Simulation summary

SrIr2Zn3 (Cmcm) | DFT-r2SCAN | energy above hull 8 meV/atom | cohesive energy 3.78 eV/atom | states at Fermi level 0.51 per eV per atom | unenhanced Sommerfeld coefficient 7.14 mJ/(mol K²) | density 9.96 g/cm³ | formation energy with spin-orbit coupling -0.373 eV/atom
ordered Hg₀.₅Zn₀.₅S (P3m1, #156) | PET-OMAD-S (machine-learned potential) | entropy at 298.15 K 74.08 J/(mol K)
La₁₂AlSi₅ (Immm, #71) | DFT-r2SCAN | energy above hull 34 meV/atom | cohesive energy 4.64 eV/atom | states at Fermi level 0.78 per eV per atom | unenhanced Sommerfeld coefficient 33.1 mJ/(mol K²) | density 5.57 g/cm³
MnPt₅Au₂ (I4/mmm, #139) | DFT-r2SCAN | energy above hull 40 meV/atom | cohesive energy 5.04 eV/atom | states at Fermi level 0.62 per eV per atom | unenhanced Sommerfeld coefficient 11.68 mJ/(mol K²) | density 18.83 g/cm³ | formation energy with spin-orbit coupling -0.216 eV/atom
Ta₃MoMn₂ (P4/mmm, #123) | DFT-r2SCAN | energy above hull 53 meV/atom | cohesive energy 6.09 eV/atom | states at Fermi level 0.58 per eV per atom | unenhanced Sommerfeld coefficient 8.22 mJ/(mol K²) | density 13.79 g/cm³ | formation energy with spin-orbit coupling -0.111 eV/atom
Pd₃Cd (P6₃/mmc, #194) | PBEsol+DMFT | electronic heat capacity coefficient γ 2.420 mJ/(mol K²)
MoPt₂Cu (Pmmm, #47) | PBEsol+DMFT | electronic heat capacity coefficient γ 7.412 mJ/(mol K²)
Rh₃PdPt₃ (R3̄, #148) | DFT-r2SCAN | energy above hull 25 meV/atom | cohesive energy 5.36 eV/atom | states at Fermi level 1.31 per eV per atom | unenhanced Sommerfeld coefficient 21.56 mJ/(mol K²) | density 16.16 g/cm³ | formation energy with spin-orbit coupling -0.007 eV/atom